Simulation summary

At the r2SCAN+rVV10 with HSE06 band edges level, F_S in metacinnabar (mercury(II) sulfide) (under the most favorable growth conditions for the defect) shows a defect formation energy at mid-gap of 0.30 eV. At the r2SCAN with HSE06 band edges level, O_i in takedaite (tricalcium borate) (under the most favorable growth conditions for the defect) shows a defect formation energy at mid-gap of 1.43 eV. According to r2SCAN with HSE06 band edges, Bi_i in Bi2Ba2O5 (space group P21/c) (under the most favorable growth conditions for the defect) (remark: further charges may be stable) has a defect formation energy at mid-gap of 3.26 eV. According to r2SCAN with HSE06 band edges, H_i in Sr3P6O6N8 (space group P-3) (under the most favorable growth conditions for the defect) has a defect formation energy at mid-gap of 1.56 eV. According to r2SCAN with HSE06 band edges, In_Cd in CdCu2SiSeS3 (space group Cm) (under the most favorable growth conditions for the defect) has a defect formation energy at mid-gap of 0.50 eV. At the r2SCAN+rVV10 with HSE06 band edges level, Li_Zn in ZnMg4Se5 (space group R3m) (under the most favorable growth conditions for the defect) (remark: further charges may be stable) shows a defect formation energy at mid-gap of 0.15 eV. According to r2SCAN with HSE06 band edges, Ga_i in Ga6Sr5O14 (space group P21/c) (under the most favorable growth conditions for the defect) (remark: further charges may be stable) has a defect formation energy at mid-gap of 1.74 eV. According to r2SCAN+rVV10 with HSE06 band edges, Sb_Te in Mg2Na14Te9 (space group P-3) (6g site at (0.05, 0.69, 0.66), under growth conditions most favorable to the defect) has a defect formation energy at mid-gap of 1.26 eV. According to r2SCAN+rVV10 with HSE06 band edges, Ni_Ge in SnGeTe2 (space group R3m) (under the most favorable growth conditions for the defect) has a defect formation energy at mid-gap of 0.68 eV. According to r2SCAN+rVV10 with HSE06 band edges, Sn on Mg's site in Mg2SnSiAs4 (space group I-4) (site 2a at 0 0 0, in the growth that favours it most) has a defect formation energy at mid-gap of 0.82 eV. At the r2SCAN+rVV10 with HSE06 band edges level, La_Sr in AlSr3Sb3 (space group Cmce) (16g site at (0.18, 0.2, 0.87), under growth conditions most favorable to the defect) (remark: further charges may be stable) shows a defect formation energy at mid-gap of 0.31 eV. According to r2SCAN+rVV10 with HSE06 band edges, Sn on O's site in antiperovskite Sr3SnO (space group Pm-3m) (in the growth that favours it most) (remark: further charges may be stable) has a defect formation energy at mid-gap of 4.38 eV.